DFT results

CuWO4 (P-1), at 600 K; DFT-r2SCAN; lattice thermal conductivity (a): 2.4 W/(m K); lattice thermal conductivity (b): 3.3 W/(m K); lattice thermal conductivity (c): 2.9 W/(m K)
MnGa4Al (I4/mcm); DFT-r2SCAN; electrons per atom (filled shells, Mn 3d): 5.9; band centre from the Fermi level (filled shells, Mn 3d): -2.32 eV; electrons per atom (filled shells, Ga 4s): 1.1; band centre from the Fermi level (filled shells, Ga 4s): -5.91 eV; electrons per atom (filled shells, Ga 4p): 2.0; band centre from the Fermi level (filled shells, Ga 4p): -3.75 eV
zinc-blende AlP (F-43m); DFT-r2SCAN (remark: without LO-TO splitting); highest zone-center phonon frequency: 439 cm⁻¹ [experimental value: zone-centre TO phonon 54.6 meV (300 K)]
Ca2CuAu4Si3 (P-4m2); DFT-r2SCAN; states at Fermi level with spin-orbit coupling: 0.30 per eV per atom
rhombohedral Ge$_4$TeSe$_3$ (R3m), missing Ge atom (VGe), 9b site (0.16, 0.84, 0.33), under growth conditions most favorable to the defect; r2SCAN+rVV10 with HSE06 band edges (remark: Its formation energy is below zero at every Fermi level, so either the crystal takes up this defect in bulk, or a competing phase that would limit it isn't listed); formation energy with Fermi level at valence band top (charge 0): -0.17 eV; formation energy with Fermi level at valence band top (charge -1): -0.17 eV; formation energy with Fermi level at valence band top (charge -2): -0.16 eV
rhombohedral Mg$_4$TeSe$_3$ (R3m); r2SCAN+rVV10 (remark: without LO-TO splitting); highest zone-center phonon frequency: 331 cm⁻¹
α-LiNH$_2$ (I$\bar{4}$); r2SCAN shifted to the HSE06 gap; refractive index at long wavelengths: 1.59; electronic permittivity: 2.53; refractive index at 589 nm: 1.61; birefringence at long wavelengths: 0.005; birefringence at 589 nm: 0.007; Abbe number: 45
Ti2V3Co (R-3m); DFT-r2SCAN; mean Bader basin volume (Ti): 11.3 Å³; mean Bader basin volume (V): 14.4 Å³; mean Bader basin volume (Co): 18.3 Å³
Pnma Co$_2$Si(100) deposited on Pnma SrZnO$_2$(100); r2SCAN+rVV10 (remark: this method failed a lab check: work of separation); work of separation: 1.71 J/m²
tetragonal NbCuSi (I4/mmm); DFT-r2SCAN; shear modulus: 110 GPa; Young's modulus: 277 GPa; Poisson ratio: 0.26; density: 7.32 g/cm³; hydrostatic bulk modulus: 194 GPa; universal anisotropy index: 0.30
orthorhombic CsIn$_3$F$_{10}$ (Pmma); DFT-r2SCAN; elastic constant (C11): 103 GPa; elastic constant (C12): -0.1 GPa; elastic constant (C13): -7.2 GPa; elastic constant (C22): 181 GPa; elastic constant (C23): 52.6 GPa; elastic constant (C33): 97.8 GPa
orthorhombic LuIrGe (Pnma); DFT-r2SCAN; density: 13.70 g/cm³; energy above competing phases: -45 meV/atom; cohesive energy: 6.13 eV/atom; states at Fermi level: 0.276 per eV per atom
orthorhombic ScMg$_3$Pd$_2$ (Pmc2$_1$); DFT-r2SCAN; states at the Fermi level: 0.54 per eV per atom
rhombohedral Cs$_3$Rb$_4$KF$_8$ (R$\bar{3}$m); DFT-r2SCAN; volume: 23.8 Å³ per atom
rhombohedral TiPt$_6$Sn(0001) surface (R$\bar{3}$m), sites: 1; RPA, on RPBE's structures; adsorption energy of H in the RPA: -0.44 eV
Pt$_3$Te$_4$ deposited on GaN(0001); r2SCAN with HSE06 band edges (remark: this method failed its lab check); electron barrier: 1.04 eV; hole barrier: 2.11 eV
K2RbIrH6 (Fm-3m); HSE06+BSE; refractive index at 589 nm with excitons: 2.014
orthorhombic Pd$_3$AuB (Amm2); DFT-r2SCAN; bulk modulus: 169 GPa
monoclinic Fr$_5$OsO$_6$ (C2/m); DFT-r2SCAN; effective density of valence states at 300 K: 3.5e+20 per cm³; distance to the next valence band of its spin: 1.68 eV; distance to the valence top of the other spin: 1.49 eV
orthorhombic BaCu$_5$Au$_7$ (Imm2); DFT-r2SCAN; electrons per atom (filled shells, Ba 5p): 6.0; band centre from the Fermi level (filled shells, Ba 5p): -13.12 eV; electrons per atom (filled shells, Cu 3d): 9.8; band centre from the Fermi level (filled shells, Cu 3d): -2.55 eV; electrons per atom (filled shells, Au 5d): 9.8; band centre from the Fermi level (filled shells, Au 5d): -4.47 eV
hexagonal Sc$_6$RhP$_2$ (P$\bar{6}$2m); DFT (LDA); volume: 18.0 Å³ per atom
rhombohedral SrYMg$_2$Au$_4$ (R$\bar{3}$m); DFT-r2SCAN; electrons per atom (filled shells, Y 4d): 2.4; band centre from the Fermi level (filled shells, Y 4d): -2.74 eV; electrons per atom (filled shells, Au 5d): 9.8; band centre from the Fermi level (filled shells, Au 5d): -4.93 eV
triclinic CsSnSe$_3$ (P$\bar{1}$), F-for-Se substitution (FSe), crystallographic site 2i, (x, y, z) = (0.34, 0.21, 0.95); r2SCAN+rVV10 with HSE06 band edges (remark: further charges may be stable); transition level above valence band (+1/-1): 1.52 eV; transition level below conduction band (+1/-1): 0.37 eV
tetragonal AuCu$_2$Li (I$\bar{4}$m2), (110) in-plane biaxial strain of +1.6%; PET-OMAD-S (machine-learned potential); volume: 13.2 Å³ per atom